Simulation summary

Pd<sub>3</sub>FeBi<sub>2</sub>O<sub>8</sub> in P-1; HSE06; size of the largest magnetic moment inside any iron atomic sphere: 4.00 μ_B; size of the largest magnetic moment inside any oxygen atomic sphere: 0.10 μ_B
VCdAgSO<sub>3</sub> in P1, lattice parameters set to AgZnVSO<sub>3</sub> values; PBEsol; softest optical mode frequency at q = 0 (negative if unstable): 41.98 cm⁻¹
film of cubic YMg(110) on cubic strontium oxide (100); r2SCAN+rVV10 with HSE06 band edges (remark: this method failed a lab check: a barrier's change between two metals on one substrate); electron injection barrier: 0.0921 eV; hole injection barrier: 4.68 eV
SnPt4S3Se7 in P3m1; HSE06; calculated lowest direct band-gap energy E<sub>dir</sub>: 1.136 eV
Ni<sub>6</sub>Y<sub>2</sub>B in R-3m; r2SCAN; ε<sub>2</sub> at 3 eV excluding the intraband (Drude) term: 14; ε<sub>2</sub> at 5 eV excluding the intraband (Drude) term: 5.7
MnSc3Se6 in R-3; r2SCAN; m<sub>e</sub>*: 1.70 m_0
Ti3SnO8 in Immm; r2SCAN; average volume per atom: 10.8 Å3/atom
zeolite Li-ABW (LiAlSiO<sub>4</sub>·H<sub>2</sub>O); r2SCAN; Frohlich constant for electrons: 2.83; electron-polaron binding energy E<sub>b</sub>: 202 meV; electron polaron mass: 0.92 m_0; Fröhlich electron-phonon coupling parameter for holes: 9.98; mean polar LO phonon energy: 68 meV